orthorhombic Pd3Au2InSn2 (space group Pmm2)
functional: PBEsol
cell volume V: 142.2 Å³
number of formula units Z: 1

ZrZnAl2 (space group P4/mmm)
functional: r2SCAN+rVV10
unit cell volume (Z = 1): 66.40 Å³
volume per atom: 16.60 Å³

GdZnSn (space group P63/mmc)
functional: r2SCAN
unit cell volume (12 atoms): 283.3 Å³

LaAlO3 (space group P63/mmc)
functional: r2SCAN+D3(BJ)
unit-cell volume: 134.5 Å³
number of formula units Z: 2

monoclinic Li3Ba2NbN4 (space group C2/c)
functional: r2SCAN
cell volume V (Z = 4): 614.7 Å³

monoclinic Ta4Nb2C5 (space group C2/m)
functional: PBEsol
unit cell volume (22 atoms): 260.4 Å³
volume per atom: 11.84 Å³

monoclinic Hf3Nb4C3N4 (space group Cm)
functional: r2SCAN
volume of the conventional unit cell: 319.0 Å³
number of atoms in the cell: 28
volume per atom: 11.39 Å³

WTiO4 (space group Cmmm)
functional: PBEsol
unit cell volume: 128.6 Å³
number of atoms in the cell: 12

WMoTe4 (space group P-6m2)
functional: rev-vdW-DF2
unit cell volume (6 atoms): 153.9 Å³

ice VIII (dihydrogen monoxide)
functional: rev-vdW-DF2
cell volume V: 151.9 Å³
number of formula units Z: 8

rhombohedral AgLiCl2 (space group R-3m)
functional: MACE-MPA-0 (machine-learned potential)
cell volume (hexagonal axes, 12 atoms): 236.1 Å³

tetragonal Nb2SiN (space group P4/mmm)
functional: PBE
conventional cell volume (Z = 1): 56.04 Å³

InB7P6As2 (space group P3m1)
functional: PBEsol
unit-cell volume: 217.0 Å³
number of formula units Z: 1
volume per atom: 13.56 Å³

hexagonal PrHS (space group P63/mmc)
functional: r2SCAN
volume of the unit cell (6 atoms): 104.9 Å³

KBa2Pt3Sb3 (space group P63/mcm)
functional: r2SCAN+rVV10
cell volume: 526.1 Å³
number of formula units Z: 2

tetragonal ZnHfSb (space group P4/nmm)
functional: PET-OMAD-S (machine-learned potential)
unit cell volume: 123.6 Å³
number of atoms in the cell: 6

rhombohedral Bi6WO12 (space group R-3)
functional: MS0
cell volume V (hexagonal axes, 57 atoms): 878.9 Å³

cubic LiAlCo4Se8 (space group F-43m)
functional: PET-OMat-S (machine-learned potential)
volume of the conventional unit cell (Z = 4): 1064 Å³

orthorhombic Ta11Cr (space group Cmmm)
functional: r2SCAN
unit cell volume: 421.7 Å³
number of atoms in the cell: 24
volume per atom: 17.57 Å³

monoclinic Ni4GeSi3 (space group Pm)
functional: PBE
volume of the conventional unit cell (8 atoms): 100.9 Å³
volume per atom: 12.61 Å³

SiGe3 (space group P3m1)
functional: PBE
volume of the conventional unit cell (8 atoms): 183.5 Å³
volume per atom: 22.93 Å³

monoclinic CdGeZn2O4 (space group P2/m)
functional: MACE-MPA-0 (machine-learned potential)
volume of the conventional unit cell (Z = 1): 94.80 Å³
volume per atom: 11.85 Å³

Ca3Mg2Cu2As4 (space group P-3m1)
functional: HSE06
unit cell volume: 236.4 Å³
number of atoms in the cell: 11

cubic Hf6Ni7Ga16 (space group Fm-3m)
functional: r2SCAN
conventional cell volume (Z = 4): 1704 Å³